First-principles data

Formula & Symmetry & Method & Remark & E_f [eV per atom] & experimental value \\
\hline
ordered Sn0.375Ge0.625S & Cm & r2SCAN meta-GGA & doubtful: it includes the strain energy of another functional's geometry & -0.2 & - \\
HgAsO3 & P-31m & r2SCAN meta-GGA & - & -1.1 & - \\
C2H8Br2N4S2Se & P21/c & r²SCAN+rVV10 & - & -0.3 & - \\
anti-K2NiF4-type Ba4As2O & - & r2SCAN meta-GGA & - & -1.8 & - \\
VF3 (vanadium(III) fluoride) & Cmcm & r2SCAN meta-GGA & - & -3.3 & VF3 (R-3c): formation enthalpy -3.3606 eV/atom (298.15 K) \\
Mn16O31N & Fmm2 & r²SCAN+U & - & -1.8 & - \\
Na8SnSb4 & Fd-3m & r²SCAN+rVV10 & - & -0.5 & - \\
TaW2Mo & Pm & PET-OMAD-S (machine-learned potential) & - & -0.1 & - \\
Rh3Cd & P63/mmc & HSE06 hybrid DFT & - & 0.0 & - \\
TlLa2NiO6 & P21/c & r²SCAN+U & - & -2.3 & - \\
K2Cd2TeO6 & C2/m & r2SCAN meta-GGA & - & -1.5 & - \\
LiCa3Bi2H & Pnma & r²SCAN+rVV10 & - & -1.0 & - \\
CaPtGe2 & Cmcm & r2SCAN meta-GGA & - & -0.8 & - \\
Hf2TiSe3Te3 & P3m1 & r²SCAN+D3(BJ)+SOC & doubtful: it includes the strain energy of another functional's geometry & -1.2 & - \\
MgP4O8 & P-1 & r²SCAN+D3(BJ) & - & -1.6 & - \\
MgRuIrGa & F-43m & DFT (PBEsol) & - & -0.2 & - \\